DFT results

Compound  Symmetry  Theory  Result
Bi₆Sb₂AsPO₈Cl₂  P1  PBE  volume of the conventional unit cell 388.3 Å³; number of atoms in the cell 20
TbCoSi  Pnma  PBE  volume of the conventional unit cell (12 atoms) 200.3 Å³; volume per atom 16.69 Å³
NaTi2O4  Fd-3m  AM05  unit-cell volume (Z = 8) 644.0 Å³
Hf₉Mo₄Ni  P6₃/mmc  r²SCAN  volume of the conventional unit cell 547.4 Å³; number of atoms in the cell 28; volume per atom 19.55 Å³
Cs₂KCeI₆  Fm-3m  r2SCAN+U  unit-cell volume 2150 Å³; number of formula units Z 4
Ga2TeSe  Fmmm  PET-OMAD-S (machine-learned potential)  cell volume (32 atoms) 780.7 Å³
CrFe₂Rh  I-4m2  MACE-MPA-0 (machine-learned potential)  cell volume 98.34 Å³; number of formula units Z 2
ordered InAs₀.₇₅Sb₀.₂₅  I-42m  PBEsol  volume of the unit cell 476.2 Å³; number of atoms in the cell 16
MnCu₂Al Heusler alloy  -  LDA  cell volume V 191.3 Å³; number of formula units Z 4
CaCdCu  P4/nmm  r²SCAN  cell volume V (Z = 2) 137.2 Å³
ordered Al₀.₅Ga₀.₅  R-3m  HSE06  cell volume V (hexagonal axes) 102.6 Å³; number of atoms in the cell 6; volume per atom 17.10 Å³
KCrP₂SeS₆  C2  r2SCAN+rVV10  unit-cell volume 523.6 Å³; number of formula units Z 2